Computed values

| Compound | Symmetry | Method | Result |
|---|---|---|---|
| monoclinic ScPd6Sn2 | C2/m | r²SCAN | imaginary dielectric function ε2 (interband only) at 0.5 eV 70; imaginary dielectric function ε2 (interband only) at 0.75 eV 54; imaginary dielectric function ε2 (interband only) at 1 eV 38; imaginary dielectric function ε2 (interband only) at 1.25 eV 27; imaginary dielectric function ε2 (interband only) at 1.5 eV 26; imaginary dielectric function ε2 (interband only) at 2 eV 14 |
| Y4SbAsS2 | P2/m | r²SCAN | imaginary dielectric function ε2 (interband only) at 0.5 eV 24; imaginary dielectric function ε2 (interband only) at 0.75 eV 10; imaginary dielectric function ε2 (interband only) at 1 eV 5.0; imaginary dielectric function ε2 (interband only) at 1.25 eV 3.7; imaginary dielectric function ε2 (interband only) at 1.5 eV 3.3; imaginary dielectric function ε2 (interband only) at 2 eV 4.2 |
| tetragonal LiY2AlO | P4/mmm | r²SCAN | imaginary dielectric function ε2 (interband only) at 3 eV 9.9; imaginary dielectric function ε2 (interband only) at 5 eV 5.3 |
| orthorhombic TaW | Cmme | r²SCAN | imaginary dielectric function ε2 (interband only) at 0.5 eV 58; imaginary dielectric function ε2 (interband only) at 0.75 eV 35; imaginary dielectric function ε2 (interband only) at 1 eV 24; imaginary dielectric function ε2 (interband only) at 1.25 eV 22; imaginary dielectric function ε2 (interband only) at 1.5 eV 23; imaginary dielectric function ε2 (interband only) at 2 eV 21 |
| AgTa2S4 | P-3m1 | r2SCAN+rVV10 | imaginary dielectric function ε2 (interband only) at 3 eV 9.2; imaginary dielectric function ε2 (interband only) at 5 eV 8.5 |
| Sr2MgZn2 | P4/mbm | r²SCAN | imaginary dielectric function ε2 (interband only) at 3 eV 5.9; imaginary dielectric function ε2 (interband only) at 5 eV 1.9 |
| rhombohedral La2Pd6BSb | R-3m | r²SCAN | imaginary dielectric function ε2 (interband only) at 3 eV 10; imaginary dielectric function ε2 (interband only) at 5 eV 8.5 |
| monoclinic Ba2Ga2Ge | C2/m | r²SCAN | imaginary dielectric function ε2 (interband only) at 0.5 eV 27; imaginary dielectric function ε2 (interband only) at 0.75 eV 18; imaginary dielectric function ε2 (interband only) at 1 eV 17; imaginary dielectric function ε2 (interband only) at 1.25 eV 18; imaginary dielectric function ε2 (interband only) at 1.5 eV 16; imaginary dielectric function ε2 (interband only) at 2 eV 15 |
| orthorhombic ZrBe | Cmcm | r²SCAN | imaginary dielectric function ε2 (interband only) at 3 eV 10; imaginary dielectric function ε2 (interband only) at 5 eV 8.6 |
| Sc2AgZn | Fm-3m | r²SCAN | imaginary dielectric function ε2 (interband only) at 0.5 eV 18; imaginary dielectric function ε2 (interband only) at 0.75 eV 6.7; imaginary dielectric function ε2 (interband only) at 1 eV 6.3; imaginary dielectric function ε2 (interband only) at 1.25 eV 12; imaginary dielectric function ε2 (interband only) at 1.5 eV 12; imaginary dielectric function ε2 (interband only) at 2 eV 10 |
| tetragonal NiCu4Zn15 | P4/mmm | r²SCAN | imaginary dielectric function ε2 (interband only) at 0.5 eV 46; imaginary dielectric function ε2 (interband only) at 0.75 eV 13; imaginary dielectric function ε2 (interband only) at 1 eV 8.0; imaginary dielectric function ε2 (interband only) at 1.25 eV 22; imaginary dielectric function ε2 (interband only) at 1.5 eV 29; imaginary dielectric function ε2 (interband only) at 2 eV 19 |
| monoclinic Mg2ZrNb3N6 | C2/m | r²SCAN | imaginary dielectric function ε2 (interband only) at 0.5 eV 8.7; imaginary dielectric function ε2 (interband only) at 0.75 eV 27; imaginary dielectric function ε2 (interband only) at 1 eV 26; imaginary dielectric function ε2 (interband only) at 1.25 eV 21; imaginary dielectric function ε2 (interband only) at 1.5 eV 19; imaginary dielectric function ε2 (interband only) at 2 eV 9.0 |
| tetragonal CrFeRu2 | P4/mmm | r²SCAN | imaginary dielectric function ε2 (interband only) at 3 eV 25; imaginary dielectric function ε2 (interband only) at 5 eV 7.2 |
| tetragonal Ni6SnAs | P4/mmm | r²SCAN | imaginary dielectric function ε2 (interband only) at 3 eV 9.5; imaginary dielectric function ε2 (interband only) at 5 eV 8.7 |
| LaPd8In2 | C2/m | r²SCAN | imaginary dielectric function ε2 (interband only) at 0.5 eV 79; imaginary dielectric function ε2 (interband only) at 0.75 eV 51; imaginary dielectric function ε2 (interband only) at 1 eV 36; imaginary dielectric function ε2 (interband only) at 1.25 eV 27; imaginary dielectric function ε2 (interband only) at 1.5 eV 21; imaginary dielectric function ε2 (interband only) at 2 eV 18 |
| hexagonal Ba2Sr3Ge3Si4 | P-62m | r²SCAN | imaginary dielectric function ε2 (interband only) at 0.5 eV 18; imaginary dielectric function ε2 (interband only) at 0.75 eV 17; imaginary dielectric function ε2 (interband only) at 1 eV 7.6; imaginary dielectric function ε2 (interband only) at 1.25 eV 7.6; imaginary dielectric function ε2 (interband only) at 1.5 eV 12; imaginary dielectric function ε2 (interband only) at 2 eV 8.1 |
| hexagonal ZrZn3 | P63/mmc | r²SCAN | imaginary dielectric function ε2 (interband only) at 0.5 eV 36; imaginary dielectric function ε2 (interband only) at 0.75 eV 29; imaginary dielectric function ε2 (interband only) at 1 eV 37; imaginary dielectric function ε2 (interband only) at 1.25 eV 31; imaginary dielectric function ε2 (interband only) at 1.5 eV 23; imaginary dielectric function ε2 (interband only) at 2 eV 16 |
| tetragonal TiV2Ni | P4mm | r²SCAN | imaginary dielectric function ε2 (interband only) at 3 eV 20; imaginary dielectric function ε2 (interband only) at 5 eV 11 |
| trigonal SrMgRh2Ga2 | P-3m1 | r²SCAN | imaginary dielectric function ε2 (interband only) at 3 eV 7.6; imaginary dielectric function ε2 (interband only) at 5 eV 4.1 |
| monoclinic CaPd3P2 | C2/m | r²SCAN | imaginary dielectric function ε2 (interband only) at 3 eV 7.9; imaginary dielectric function ε2 (interband only) at 5 eV 5.9 |
| Ti4MoSe4 | I4/m | r²SCAN | imaginary dielectric function ε2 (interband only) at 3 eV 11; imaginary dielectric function ε2 (interband only) at 5 eV 6.9 |
| tetragonal MgRhPt6 | P4/mmm | r²SCAN | imaginary dielectric function ε2 (interband only) at 3 eV 12; imaginary dielectric function ε2 (interband only) at 5 eV 5.0 |
| Zr3Ir2Zn | Pmma | r²SCAN | imaginary dielectric function ε2 (interband only) at 3 eV 15; imaginary dielectric function ε2 (interband only) at 5 eV 13 |
| orthorhombic NbPt6Cu5 | Cmmm | r²SCAN | imaginary dielectric function ε2 (interband only) at 0.5 eV 77; imaginary dielectric function ε2 (interband only) at 0.75 eV 48; imaginary dielectric function ε2 (interband only) at 1 eV 42; imaginary dielectric function ε2 (interband only) at 1.25 eV 38; imaginary dielectric function ε2 (interband only) at 1.5 eV 36; imaginary dielectric function ε2 (interband only) at 2 eV 29 |